- BeCdGe2P4 in I-4, No. 82, carbon incorporated on the phosphorus sublattice, at the chemical potential limit most favorable to the defect: r2SCAN with HSE06 band edges E_f(q = 0, EF = E_VBM) 2.87 eV, E_f(q = -1, EF = E_VBM) 2.90 eV
- ordered Cd0.25Zn0.75S0.25Te0.75 in R3m, No. 160: Stillinger-Weber (force field) (remark: without LO-TO splitting) ω_max(Γ) 401 1/cm
- BaIrGe in P4/nmm: DFT-r2SCAN (remark: the magnetic order is undecided) site magnetic moment (max.) 0.05 μB, saturation magnetization 0.05 T, magnitude of the spin polarization at the Fermi level 52 %
- Cd4HgZnTe6 in R3, No. 146, neutral antisite mercury on the tellurium sublattice (next to 3 Cd and 1 Zn), 24 atoms per supercell: DFT (LDA) calculated HOMO-LUMO energy gap ΔEHL 0.058 eV